Task: estimate the r²SCAN+rVV10 result for SrPbMgMoO6 (I-4).
Answer: cell volume V 246.2 Å³ and number of atoms in the cell 20

Task: estimate the GGA-PBEsol result for beta1-trinickel silicide.
Answer: unit cell volume (Z = 1) 41.46 Å³

Q: What does GGA-PBEsol give for YbPd₅Al₂ (No. 139)?
A: The cell volume (16 atoms) is 245.3 Å³.

Task: estimate the GGA-PBEsol result for NiCuSn₂ (No. 164).
Answer: unit cell volume 209.1 Å³ and number of atoms in the cell 12

Task: estimate the DFT-LDA result for ZrCoGe (No. 194).
Answer: conventional cell volume (6 atoms) 89.07 Å³ and volume per atom 14.85 Å³

Task: estimate the GGA-PBEsol result for antifluorite dilithium telluride.
Answer: cell volume V (12 atoms) 268.0 Å³

Task: estimate the r²SCAN result for LiBe₂AlS₄ (No. 14).
Answer: cell volume 544.3 Å³ and number of formula units Z 4

Q: What does PET-MAD-S 1.6 (machine-learned potential) give for ordered PbSe₀.₃₇₅S₀.₆₂₅ (No. 10)?
A: The unit cell volume (16 atoms) is 444.9 Å³ and the volume per atom is 27.81 Å³.

Task: estimate the SevenNet-l3i5 (machine-learned potential) result for La₄CuAg₂Ga (No. 166).
Answer: volume of the conventional unit cell (hexagonal axes, 24 atoms) 646.3 Å³

Q: What does rVV10 give for Hf₄SnS₆Se₄ (No. 156)?
A: The cell volume V is 362.6 Å³ and the number of formula units Z is 1.

Task: estimate the r²SCAN result for WAl2 (Cmcm).
Answer: cell volume V (Z = 4) 180.0 Å³ and volume per atom 15.00 Å³

Task: estimate the BEEF-vdW result for LaIr₃ (No. 166).
Answer: conventional cell volume (hexagonal axes) 684.7 Å³ and number of atoms in the cell 36

Q: What does PET-OMat-S (machine-learned potential) give for Sb₂FeAlO₆ (No. 12)?
A: The unit cell volume (20 atoms) is 241.4 Å³.

Task: estimate the GGA-PBEsol result for NiSn₄ (No. 125).
Answer: unit cell volume (10 atoms) 222.4 Å³

Task: estimate the PET-MAD-S 1.6 (machine-learned potential) result for SrAuP (No. 187).
Answer: unit cell volume (Z = 3) 208.7 Å³

Q: What does r²SCAN give for RbCO (No. 69)?
A: The cell volume is 444.0 Å³ and the number of atoms in the cell is 24.

Task: estimate the r²SCAN result for AlIn₃GeO₈ (No. 8).
Answer: unit cell volume (26 atoms) 316.7 Å³ and volume per atom 12.18 Å³

Q: What does SevenNet-0 (machine-learned potential) give for SnSiO₄ (No. 113)?
A: The volume of the unit cell is 122.1 Å³, the number of formula units Z is 2 and the volume per atom is 10.17 Å³.

Task: estimate the HSE result for ordered In₀.₅Ga₀.₅Te (No. 58).
Answer: volume of the unit cell 577.1 Å³ and number of atoms in the cell 16

Q: What does MS-B86bl give for V6IrAl (Pm-3)?
A: The cell volume V is 108.2 Å³ and the number of atoms in the cell is 8.

Task: estimate the r²SCAN+rVV10 result for Sb4Te2Se (R-3m).
Answer: unit cell volume (hexagonal axes) 653.9 Å³ and number of atoms in the cell 21

Task: estimate the r²SCAN result for ordered MgSe₀.₅Te₀.₅ (No. 166).
Answer: cell volume V (hexagonal axes, 12 atoms) 279.3 Å³

Task: estimate the optB88-vdW result for MoSSe (P-3m1).
Answer: cell volume V (6 atoms) 119.2 Å³

Task: estimate the r²SCAN result for TbTaO4 (C2/c).
Answer: unit-cell volume 296.6 Å³ and number of atoms in the cell 24